Simulation summary

AuBr2 in P-1, temperature: 300
functional: self-consistent phonons (a learned potential corrected by r2SCAN+rVV10, on DFT's structure as the potential relaxed it when warm)
lowest static phonon frequency in the supercell at 300 K (SCPH, r2SCAN-corrected potential): 10 cm⁻¹
lowest static phonon frequency among unit-cell-doubling modes at 300 K from SCPH using an r²SCAN-corrected interatomic potential: 10 cm⁻¹
lowest static optical phonon frequency at Γ (SCPH, r²SCAN-corrected potential, 300 K): 22 cm⁻¹
anharmonicity score σ^A with quantum zero-point fluctuations at 300 K from SCPH using an r2SCAN-corrected machine-learned potential: 0.30
vibrational contribution to the free energy at 300 K by SCPH with an interatomic potential corrected to the r2SCAN level: -67.0 meV per atom
vibrational entropy at 300 K from SCPH with an r2SCAN-corrected machine-learning potential: 142.8 J/(mol K)